Calculated properties

| Compound | Space group | Case | Method | Result |
|---|---|---|---|---|
| Dy2PdGe6 | Cmce | - | r2SCAN | per-atom electron population of the occupied Dy(5d) states 2.2; dysprosium 5d band centre (filled states only, Fermi level at zero) -2.84 eV; per-atom electron population of the occupied Pd(4d) states 9.2; palladium 4d band centre (filled states only, Fermi level at zero) -4.12 eV; per-atom electron population of the occupied Ge(4s) states 1.4; germanium 4s band centre (filled states only, Fermi level at zero) -8.87 eV |
| BaAg₂SnTeS₃ | P1, no. 1 | mobile electrons | HSE06 + SOC | thermoelectric power at 600 K and a carrier density of 1e+18 cm⁻³ -470 μV/K; thermoelectric power at 600 K and a carrier density of 1e+19 cm⁻³ -282 μV/K; thermoelectric power at 600 K and a carrier density of 1e+20 cm⁻³ -153 μV/K; thermoelectric power at 600 K and a carrier density of 1e+21 cm⁻³ -83 μV/K |